First-principles data

formula  space group  system  method  remark  result
diamond cubic Si  Fd-3m  Ge on Si's site next to a vacancy of Si  HSE06  the host may rearrange around Ge_Si–v_Si(-2)  net magnetic moment of the defect with charge -2 0 μB
CuAu-I ordered In0.5Ga0.5As  P-4m2  pair made of a Zn-on-Ga substitution and a Zn-on-Ga substitution, chemically ordered alloy  HSE06  -  net magnetic moment of the defect with charge -2 0 μB
cubic InP  F-43m  pair made of antisite P on the In sublattice and a C-on-P substitution  HSE06  -  net magnetic moment of the defect with charge +1 0 μB; net magnetic moment of the defect with charge 0 1 μB; net magnetic moment of the defect with charge -1 0 μB
monoclinic HfO2  P21/c  C on O's site next to Mg on Hf's site  HSE06  the host may rearrange around C_O–Mg_Hf(+4); C_O–Mg_Hf(+4) may not be converged  net magnetic moment of the defect with charge +4 0 μB
bixbyite O3Sc2  -  pair made of an O vacancy and a Mg-on-Sc substitution  HSE06  -  net magnetic moment of the defect with charge +1 0 μB; net magnetic moment of the defect with charge 0 1 μB; net magnetic moment of the defect with charge -1 0 μB
wurtzite GaN  -  pair made of a N vacancy and a Si-on-Ga substitution  HSE06  Si_Ga–v_N(+4) may not be converged  net magnetic moment of the defect with charge +4 0 μB
zinc-blende SiGe  F-43m  As on Si's site next to As on Si's site, an ordered alloy  HSE06  As_Si–As_Si(+2) can rearrange into a lower defect; As_Si–As_Si can rearrange into a lower defect  net magnetic moment of the defect with charge +2 0 μB
anatase O2Ti  I4_1/amd  pair made of a Mg-on-Ti substitution and an Al-on-Ti substitution  HSE06  the host may rearrange around Al_Ti–Mg_Ti(0)  net magnetic moment of the defect with charge 0 1 μB